DFT results

According to DFT (r2SCAN), KBaI3 (Cmcm) has a direction-averaged optical dielectric constant of 3.110 and a long-wavelength index of refraction (isotropic average) of 1.764.
According to r2SCAN+rVV10, SbICl8 (P41) has a calculated SOC-corrected minimum direct gap of 1.94 eV.
According to DFT (r2SCAN), a neutral Y antisite on the Zn site in Ga2ZnY3 (P-3m1, #164) (36 atoms per supercell) has a mean outward displacement of first-shell atoms from the defect site of 0.180 angstrom and a maximum host-atom displacement Δr_max of 0.234 angstrom.
At the DFT (r2SCAN) level, HfPd2Cu (Pmmn) shows a Fermi-level density of states g(EF) in the presence of SOC of 0.40 per eV per atom.
According to r2SCAN+rVV10, C17H19ClN2O (P-1, #2) has a hole effective mass at 13° from the normal to the ac plane of 17 m_0 and a valence-band hole effective mass at an angle of 21° to the reciprocal axis a* of 38 m_0.
At the r2SCAN+U level, Fe2Ag5F12 (C2/m, #12) shows a Neel temperature of 10 K, a MFA critical temperature Tc of 63 K and a TCW of -21 K.
At the hybrid DFT (HSE06) level, Ce2K2S5 (Cmce, #64) shows a calculated minimum direct band gap of 1.46 eV.
According to Boltzmann equation in the hybrid HSE06, CdCu2SiSe3S (Cm, #8) has a coherence (tunnelling) conductivity normalised to total κL at 300 K (HSE06 + BTE) of 3.28 %, a κL,max/κL,min at 300 K (HSE06, BTE) of 1.16, a smallest eigenvalue of the HSE06 κl tensor at 300 K of 2.96 W/mK, a HSE06-BTE average phonon linewidth normalized by frequency at 300 K of 3.50 % and an orientationally averaged κph at T = 300 K from the BTE with HSE06 force constants of 3.26 W/mK.
According to DFT (r2SCAN), Sc4SbP2 (Cmcm, #63) has a Re(ε) at 633 nm of 11 and an ε″(633 nm) of 9.9.
According to MS-PBEl, BiAu2Y2(100) (P4/mbm, #127) (d_slab = 11.8 Å) has an electron work function of 3.50 eV.
At the DFT-LDA level, zirconium germanate (I41/a, #88) (biaxial ε∥ = +0.8%, (100) plane) shows a calculated direct band gap of 3.938 eV.
According to DFT (r2SCAN), Th2Sc3CsSe6 (R-3m, #166) has an incompressibility of 68 GPa.
At the DFT (r2SCAN) level, Sn4Pt3IrSc2 (P-4m2, #115) shows an imaginary dielectric function ε2 (interband only) at 3 eV of 13 and an imaginary dielectric function ε2 (interband only) at 5 eV of 7.8.
At the DFT (r2SCAN) level, TiScLiO4 (Imma, #74) shows an E_above_hull of 46 meV atom⁻¹, a cohesive energy per atom of 6.37 eV per atom and a D_calc of 3.44 g/cm^3.
At the DFT (r2SCAN) level, a self-trapped electron in CdZn7Se8 (F-43m) (remark: no self-trapped carrier was found) shows an E_trap of 0.00 eV.
According to r2SCAN's bands fitted to HSE06's (with spin-orbit coupling), ZnCu2GeTeS3 (Cm, #8) has an Eg of the adopted band structure in HSE06 with spin-orbit interaction of 1.20 eV.
At the DFT (r2SCAN) level, SnRu2Sc3(100) (P4/mmm, #123) (terminated by half a layer of Sc over Ru2Sn) shows an electron work function of 3.30 eV.
According to DFT (r2SCAN), SnIn2Pt3Ce3 (Amm2, #38) has a shortest Pt–Sn distance of 2.78 angstrom, a shortest Pt–In distance of 2.82 angstrom and a shortest Ce–Pt distance of 3.08 angstrom.
At the hybrid DFT (HSE06) level, Al3Pd2La (P6/mmm, #191) shows an electronic DOS in a window of about ±0.4 eV centered on the Fermi energy of 0.376 states/eV per atom.
According to hybrid DFT (HSE06), Sn on Ti's site in amorphous TiO2 (mean over sites) (remark: this method missed its lab check; a learned potential made the glass; only 1 of 6 sites gave a value) has a vertical trap level above the valence band edge for q = +1 → 0 of 2.85 eV and a vertical transition level (+1 → 0), depth below the conduction band minimum of 1.42 eV.
According to DFT (r2SCAN), Ta4AlC2P (P-6m2) has a reflectivity at 450 nm of 48 %, a reflectivity at 550 nm of 46 %, a reflectivity at 633 nm of 48 % and a reflectivity at 650 nm of 48 %.
According to r2SCAN+U, GaNiCuF6 (P-31c, #163) has a hole effective mass in the ab plane of 25 m_0 and a hole mass parallel to the c-axis of 14 m_0.
At the hybrid DFT (HSE06) level, Fe11Ti5O24 (P1) shows a largest sphere-integrated Fe moment magnitude of 3.96 μB and a largest sphere-integrated O moment magnitude of 0.11 μB.
According to r2SCAN+rVV10, PuScRb2Te4 (P2/m, #10) has an E_above_hull of 12 meV atom⁻¹, a cohesive energy per atom of 3.90 eV per atom, a D_calc of 5.57 g/cm^3 and a ΔHf (incl. SOC) of -1.435 eV per atom.
According to DFT (PBEsol), RuLaSrBaO6 (R3, #146) (under uniaxial strain of +3% in the [11-20] direction, other dimensions fixed) (remark: not the ground state) has a lowest optical phonon frequency at Γ (imaginary shown as negative) of 90.06 1/cm.
According to AM05, TaLa2NaS3O3 (Pc, #7) (remark: doubtful: it includes the strain energy of another functional's geometry) has a ΔEf of -2.36 eV per atom.
At the r2SCAN+U level, SrMn3C4O12 (R32, #155) shows an avg. spin mag. moment per Mn (own + induced) of 5 μB.
According to PET-MAD-S 1.6 (machine-learned potential), In2AsBi (I-42d, #122) has an elastic constant C44 of 28.83 GPa, a Poisson's ratio (Voigt–Reuss–Hill average) of 0.292, a polycrystalline longitudinal sound velocity of 3.358 km/s, an isotropic aggregate VS of 1.821 km/s and a θD from elastic constants of 188.7 K.
According to r2SCAN+U, CrK2CsF6 (P21/c, #14) has a size of the K NMR quadrupolar coupling CQ of 2.75 MHz, a highest K NQR frequency of 1.54 MHz, a chromium electric field gradient (Vzz) of -0.65 ×10²¹ V/m², an EFG asymmetry (Cr) of 0.89, a size of the Cr NMR quadrupolar coupling CQ of 2.36 MHz and a highest Cr NQR frequency of 1.33 MHz.
At the r2SCAN+U level, gammaII-lithium manganese silicate shows a calculated minimum direct band gap of 3.94 eV.
According to DFT (r2SCAN), ScBa2HO3 (I4mm, #107) has a scandium electric field gradient (Vzz) of 4.29 ×10²¹ V/m², an EFG asymmetry (Sc) of 0.00, a size of the Sc NMR quadrupolar coupling CQ of 22.8 MHz, a highest Sc NQR frequency of 4.89 MHz, a hydrogen electric field gradient (Vzz) of 0.136 ×10²¹ V/m² and an EFG asymmetry (H) of 0.00.
According to DFT (PBEsol), BaAgBiTe3 (P21/m) (remark: without LO-TO splitting) has a highest phonon wavenumber at q = 0 (without LO–TO splitting) of 127 1/cm.